With DFT (r2SCAN), we obtain for Na2Ga2As3 (P2_1/c) a Bader volume averaged over Na sites of 10.5 Å3, a Bader volume averaged over Ga sites of 16.7 Å3 and a Bader volume averaged over As sites of 35.0 Å3. With DFT (r2SCAN), we obtain for SrScPt2Zn (I-4m2) a 3d orbital population per Sc atom (occupied states) of 1.9, a Sc 3d-band center vs. EF (occupied states) of -2.63 eV, a 5d orbital population per Pt atom (occupied states) of 9.2, a Pt 5d-band center vs. EF (occupied states) of -3.46 eV, a 3d orbital population per Zn atom (occupied states) of 10 and a Zn 3d-band center vs. EF (occupied states) of -7.29 eV. Calculations on calcium tellurate (P2_1/c) with DFT (r2SCAN) yield a formation energy per atom of -1.9 eV/atom. With r2SCAN+rVV10, we obtain for Hg3Te2I2 (C2/c) an energy separation ΔE to the next valence band of 0.00 eV. Calculations on Na3H2F (C2/c) with DFT (r2SCAN) yield an energy above the ground-state hull of 6 meV atom⁻¹, a cohesive energy (E_coh) of 2.63 eV/atom and a density of 1.90 g cm⁻³. Calculations on Mg5Te4S (I-4) with the study of doping limits (r2SCAN+rVV10, against HSE06's band edges) yield a p-type doping limit above the VBM of 0.41 eV and an n-type pinning energy below the CBM of -0.171 eV. With r2SCAN+U, we obtain for CeCu3Mn4O12 (Im-3) a saturation magnetization of 0.65 T and an electron spin polarisation at εF of 100 %. Calculations on CsKNaI3 (P21/m) with r2SCAN+rVV10 yield an energy above the ground-state hull of 60 meV atom⁻¹, a cohesive energy (E_coh) of 2.79 eV/atom, a density of 3.58 g cm⁻³ and an E_form (SOC) of -1.581 eV/atom. Calculations on the (110) surface of Na2NbO2(AsO4) (C2/c) (ending in 2 O over Na) with DFT (r2SCAN) yield a γ_surf of 0.6 J/m2. Calculations on a neutral Ge vacancy (next to 1 Ge and 3 Si) in SiGe (Amm2) (in-plane strain: +1.5% biaxial, plane: (10-10), cell size: 32 atoms, μ_Ge at the Ge-rich limit) with DFT (r2SCAN) (remark: doubtful: it includes the strain energy of another functional's geometry) yield a defect formation energy of 3.1 eV. Calculations on YSI (R-3m) with rev-vdW-DF2 yield a softest optical mode frequency at q = 0 (negative if unstable) of 50.25 cm⁻¹, an average lattice thermal conductivity at 300 K of 1.821 W/(m K), a basal-plane (⊥ c) lattice thermal conductivity at T = 300 K of 2.408 W/(m K), a lattice thermal conductivity κL along c at 300 K of 0.649 W/(m K) and an average lattice thermal conductivity of the isotopically pure crystal at 300 K of 1.825 W/(m K). Calculations on the 189Os Mössbauer spectrum of Na3OsH7 (P4_2/mnm) with DFT (r2SCAN) yield an Os IS (vs. 189Ir source) of 0.02 mm/s. Calculations on Zr3AgZn2 (P4/mmm) (+0.8% biaxial strain in the (001) plane) with PET-MAD-S 1.6 (machine-learned potential) yield a softest optical mode frequency at q = 0 (negative if unstable) of 81.67 cm⁻¹. With DFT (r2SCAN), we obtain for Sc5Ni6Al (Immm) an Im ε_inter at ħω = 3 eV of 13 and an Im ε_inter at ħω = 5 eV of 12. Calculations on La2FeN3 (Immm) with DFT (r2SCAN) yield a C11 of 235 GPa, a C12 of 103 GPa, a C13 of 101 GPa, a C22 of 290 GPa, a C23 of 94.0 GPa and a C33 of 288 GPa. With DFT (LDA), we obtain for Y4In2O (I4/mmm) a formation energy per atom of -1.3 eV/atom. Calculations on a freestanding sheet of VTeI (P2_1/m) (2 monolayers) with HSE06+D3 yield an average nearest-neighbour interatomic distance of 2.695 Å, a distance between the outermost atomic planes of 10.39 Å and a mean interlayer d-spacing of 6.860 Å. Calculations on Fm-3m NaBr(100) on Cmcm Sr3Sn2O7(100) with r2SCAN+rVV10 yield an interface separation energy of 0.836 J/m2, a shortest interatomic distance across the interface of 2.36 Å and an interface dipole of 1.71 eV. Calculations on Sc3HfN4 (Cmmm) with hybrid DFT (HSE06) yield a θD from elastic constants of 760.8 K. With hybrid DFT (HSE06), we obtain for low-temperature clinopyroxene LiCrSi2O6 a calculated Eg of 5.3 eV. Calculations on Sr3MnSnO7 (I4mm) with r2SCAN+U yield a VB1–VB2 splitting in the spin channel of the VBM of 0.00 eV. Calculations on a Fe substitutional on Ga in InGaN2 (I-42d) with r2SCAN with HSE06 band edges yield a (3+/2+) thermodynamic transition level below the conduction band edge of 1.42 eV, a (2+/+) thermodynamic transition level above the valence band edge of 0.38 eV, a (2+/+) thermodynamic transition level below the conduction band edge of 1.11 eV, a (+/0) thermodynamic transition level above the valence band edge of 0.63 eV and a donor ionization energy (+/0) of 0.86 eV. With DFT (r2SCAN), we obtain for largely disordered RuZr on amorphous HfO2 with 7 O/nm² between them (remark: a learned potential made the glass; this method failed its lab check) an EWF of 3.819 eV. With DFT (r2SCAN), we obtain for RhPt3Ga (Cmcm) a Rh 4d contribution to N(EF) in states per eV per Rh atom of 1.41, a Pt 5d contribution to N(EF) in states per eV per Pt atom of 0.76, a Ga 4s contribution to N(EF) in states per eV per Ga atom of 0.072 and a Ga 4p contribution to N(EF) in states per eV per Ga atom of 0.092.